Simulation summary

At the r²SCAN level, cubic SnCuAg2 in F-43m shows a shortest Ag–Ag distance of 2.83 Å, a shortest Ag–Cu distance of 2.83 Å and a shortest Ag–Sn distance of 2.83 Å.
At the r²SCAN level, PbFCl-type calcium hydride chloride in P4/nmm shows a shortest Ca–H distance of 2.32 Å and a shortest Ca–Cl distance of 2.90 Å.
At the r2SCAN+rVV10 level, orthorhombic AuGe3Te4 in Imm2 shows a shortest Ge–Te distance of 2.78 Å and a shortest Au–Te distance of 2.91 Å.
According to r2SCAN+rVV10, tetragonal CdHgRb2Cl6 in I4/m has a shortest Cd–Cl distance of 2.61 Å, a shortest Hg–Cl distance of 2.61 Å and a shortest Rb–Cl distance of 3.31 Å.